Q: What does SOGGA11 give for MnIrCoSn (F-43m)?
A: The unit cell volume is 243.4 Å³ and the number of atoms in the cell is 16.

Task: estimate the r2SCAN+D3(BJ) result for GeI3 (R-3).
Answer: unit cell volume (hexagonal axes) 1027 Å³ and number of atoms in the cell 24

Q: What does LAK give for FeNi (Pm-3m)?
A: The unit cell volume (2 atoms) is 24.25 Å³ and the volume per atom is 12.13 Å³.

Task: estimate the PBEsol result for W3CrO12 (I4mm).
Answer: unit cell volume (32 atoms) 433.8 Å³

Task: estimate the vdW-DF3-opt2 result for PbP (C2/m).
Answer: unit cell volume (24 atoms) 617.0 Å³

Task: estimate the rev-vdW-DF2 result for HfTaNbSe6 (P3m1).
Answer: unit cell volume (Z = 1) 203.6 Å³

Q: What does r2SCAN give for AuNb (Pmma)?
A: The unit cell volume is 69.25 Å³ and the number of atoms in the cell is 4.

Q: What does LDA give for BiSbSeSTe (P2/m)?
A: The unit cell volume (10 atoms) is 273.7 Å³.

Task: estimate the PBE result for Au2AsCl (R3m).
Answer: unit cell volume (hexagonal axes) 297.9 Å³ and number of formula units Z 3

Q: What does r2SCAN give for ZnSnTeO6 (P312)?
A: The unit cell volume (Z = 1) is 105.3 Å³ and the volume per atom is 11.70 Å³.

Q: What does MACE-MPA-0 (machine-learned potential) give for RuMo3 (Pm-3n)?
A: The unit cell volume (Z = 2) is 120.8 Å³ and the volume per atom is 15.10 Å³.

Q: What does r2SCAN+D4 give for CdZnTe2 (P-4m2)?
A: The unit cell volume is 125.7 Å³ and the number of formula units Z is 1.